DFT results

Within r²SCAN, ScPd8Bi2 (space group C2/m) is found to have an average Bader charge of Sc of 1.68 e, an average Bader charge of Pd of -0.34 e and an average Bader charge of Bi of 0.54 e.
Rb3Ge2Cl7 (space group I4/mmm) was studied in r2SCAN+rVV10, where its energy above hull (E_hull) equals 38 meV atom⁻¹, its cohesive energy per atom equals 3.30 eV atom⁻¹ and its calculated density equals 3.04 g/cm^3.